First-principles data

WGe in P4/nmm; r²SCAN; conventional cell volume 60.92 Å³; number of atoms in the cell 4; volume per atom 15.23 Å³
triclinic Ag₁₅Cu₈Hg(PO₄)₈ in P1; r²SCAN; conventional cell volume (Z = 2) 1638 Å³
Cu2ZnSiS4 in Pc; r²SCAN; conventional cell volume 286.9 Å³; number of formula units Z 2
orthorhombic La₃GaSn₂ in Pnma; r²SCAN; conventional cell volume 746.2 Å³; number of formula units Z 4
hexagonal ordered Cs₀.₅Li₀.₅Te in P6₃/mmc; GGA-PBEsol; conventional cell volume (8 atoms) 311.6 Å³
orthorhombic K₂PtS₂ in Immm; PET-MAD-S 1.6 (machine-learned potential); conventional cell volume (10 atoms) 241.9 Å³
monoclinic arsenic(III) telluride (As₂Te₃) in C2/m; PBE+D3(BJ); conventional cell volume 544.0 Å³; number of formula units Z 4; volume per atom 27.20 Å³
CuTiS2 in R3m; r2SCAN+rVV10; conventional cell volume (hexagonal axes) 194.0 Å³; number of formula units Z 3